First-principles data

compound	space group	theory	result
La₂Pd₃ZnSi₄	#115	DFT (r2SCAN)	5d orbital population per La atom (occupied states) 2.3; occupied La 5d band center relative to the Fermi level -2.66 eV; 4f orbital population per La atom (occupied states) 0.2; occupied La 4f band center relative to the Fermi level -1.95 eV; 4d orbital population per Pd atom (occupied states) 9.2; occupied Pd 4d band center relative to the Fermi level -4.06 eV
Ba2CaSn2	C2/m	hybrid DFT (HSE06)	calculated minimum direct band gap 0.21 eV; calculated band gap in the presence of spin-orbit coupling 0.09 eV; calculated minimum vertical band gap in the presence of SOC 0.22 eV
Ni₃VTe₄	#215	DFT (r2SCAN)	PDOS(EF) of nickel 3d orbitals per eV per atom of Ni 0.68; PDOS(EF) of vanadium 3d orbitals per eV per atom of V 0.36; PDOS(EF) of tellurium 5s orbitals per eV per atom of Te 0.006; PDOS(EF) of tellurium 5p orbitals per eV per atom of Te 0.35
AgS2	Pa-3	hybrid DFT (HSE06)	calculated energy gap 0.0 eV